Computed values

Within r2SCAN + SOC, mobile holes (h⁺) in Bi2In2Se5 (P-3m1) (remark: The undoped crystal's own electrons and holes change the coefficient by 10 μV/K or more up to 10²⁰ per cm³ at 300 K, up to 10²¹ at 600 K and up to 10²¹ at 900 K, and the second set's often at heavier doping and lower temperature too. Those values, of which some even have their sign reversed, hang on the overlap, and on giving electrons and holes the same relaxation time. r2SCAN can close a real gap. HSE06 gives these bands no gap) is found to have a thermoelectric power at 900 K and a carrier density of 1e+19 cm⁻³ of -3 μV/K and a thermoelectric power at 900 K and a carrier density of 1e+21 cm⁻³ of 22 μV/K. Within r2SCAN + SOC, mobile holes (h⁺) in Yb2CdSb2 (Cmc21) (remark: The undoped crystal's own electrons and holes change the coefficient by 10 μV/K or more up to 10²¹ per cm³ at 300 K, up to 10²¹ at 600 K and up to 10²¹ at 900 K, and the second set's often at heavier doping and lower temperature too. Those values, of which some even have their sign reversed, hang on the overlap, and on giving electrons and holes the same relaxation time. r2SCAN can close a real gap. HSE06 gives these bands no gap; The holes are so heavy that they may hop rather than move in bands, which the calculation assumes) is found to have a thermoelectric power at 900 K and a carrier density of 1e+18 cm⁻³ of -79 μV/K, a thermoelectric power at 900 K and a carrier density of 1e+19 cm⁻³ of -79 μV/K, a thermoelectric power at 900 K and a carrier density of 1e+20 cm⁻³ of -80 μV/K and a thermoelectric power at 900 K and a carrier density of 1e+21 cm⁻³ of -86 μV/K. Mobile holes (h⁺) in Ba2PrSbO6 (R-3) was studied in r2SCAN + SOC, where its thermoelectric power at 900 K and a carrier density of 1e+18 cm⁻³ equals 882 μV/K, its thermoelectric power at 900 K and a carrier density of 1e+19 cm⁻³ equals 684 μV/K, its thermoelectric power at 900 K and a carrier density of 1e+20 cm⁻³ equals 485 μV/K and its thermoelectric power at 900 K and a carrier density of 1e+21 cm⁻³ equals 288 μV/K. Electron transport in NaHoSe2 (R-3m) was studied in DFT-HSE06, where its thermoelectric power at 900 K and a carrier density of 1e+18 cm⁻³ equals -666 μV/K, its thermoelectric power at 900 K and a carrier density of 1e+19 cm⁻³ equals -468 μV/K, its thermoelectric power at 900 K and a carrier density of 1e+20 cm⁻³ equals -274 μV/K and its thermoelectric power at 900 K and a carrier density of 1e+21 cm⁻³ equals -110 μV/K.